## zinc titanium nitride ZnTiN₂ in I4̄2d
PET-MAD-S 1.6 (machine-learned potential) results
G_VRH: 59.34 GPa
E_Hill: 159.0 GPa
elastic stiffness c11: 204.5 GPa
elastic stiffness c12: 137.6 GPa
elastic stiffness c13: 144.4 GPa
elastic stiffness c33: 233.2 GPa

## Ni-Ag-Al compound Ni₂AgAl₅ in Imm2
EAM (force field) results
remark: doubtful: it relaxed to a cell whose proportions differ from the given one's by over 8%
G_VRH: 36.29 GPa
E_Hill: 97.31 GPa
Poisson's ratio from the Hill-averaged bulk and shear moduli: 0.341
polycrystalline longitudinal elastic wave velocity v_l: 5.578 km/s
transverse elastic wave velocity in the polycrystal: 2.740 km/s
elastic Debye temperature θ_D: 367.7 K

## YInSTe in R3m
MACE-MPA-0 (machine-learned potential) results
G_VRH: 8.42 GPa
E_Hill: 21.22 GPa
elastic stiffness c11: 54.15 GPa
elastic stiffness c12: 13.42 GPa
elastic stiffness c13: 6.13 GPa
elastic stiffness c33: 11.45 GPa

## ordered AlP₀.₄As₀.₄Sb₀.₂ in C2, with the lattice vectors of Ga₅P₂As₂Sb
DFT (r2SCAN) results
G_VRH: 44.94 GPa
E_Hill: 113.6 GPa
Poisson's ratio from the Hill-averaged bulk and shear moduli: 0.265
polycrystalline longitudinal elastic wave velocity v_l: 6.407 km/s
transverse elastic wave velocity in the polycrystal: 3.626 km/s

## La₂CoPdGe₄Si₂ in P4mm, (1,1) superlattice
PET-OMat-S (machine-learned potential) results
G_VRH: 46.38 GPa
E_Hill: 119.6 GPa
Poisson's ratio from the Hill-averaged bulk and shear moduli: 0.290
polycrystalline longitudinal elastic wave velocity v_l: 4.769 km/s
transverse elastic wave velocity in the polycrystal: 2.594 km/s
elastic Debye temperature θ_D: 322.7 K

## Pd4Co3Sn2 in C2/m
PET-OMat-S (machine-learned potential) results
G_VRH: 41.43 GPa
E_Hill: 113.3 GPa
Poisson's ratio from the Hill-averaged bulk and shear moduli: 0.367
polycrystalline longitudinal elastic wave velocity v_l: 4.375 km/s
transverse elastic wave velocity in the polycrystal: 2.004 km/s
elastic Debye temperature θ_D: 272.5 K

## AuGaClBr₃ in P1
DFT (r2SCAN) results
G_VRH: 2.42 GPa
E_Hill: 6.22 GPa
Poisson's ratio from the Hill-averaged bulk and shear moduli: 0.283
polycrystalline longitudinal elastic wave velocity v_l: 1.348 km/s
transverse elastic wave velocity in the polycrystal: 0.742 km/s

## manganese cobalt niobium silicide MnCoNbSi₂ in I4̄m2
DFT (r2SCAN) results
remark: not the ground state; doubtful
G_VRH: 77.73 GPa
E_Hill: 202.9 GPa
elastic stiffness c11: 245.0 GPa
elastic stiffness c12: 151.7 GPa
elastic stiffness c13: 122.9 GPa
elastic stiffness c33: 275.4 GPa

## ordered Hf₁.₅Zr₀.₅S in P3̄m1
PET-OMat-S (machine-learned potential) results
G_VRH: 65.24 GPa
E_Hill: 167.9 GPa
elastic stiffness c11: 214.9 GPa
elastic stiffness c12: 75.69 GPa
elastic stiffness c13: 93.06 GPa
elastic stiffness c33: 232.5 GPa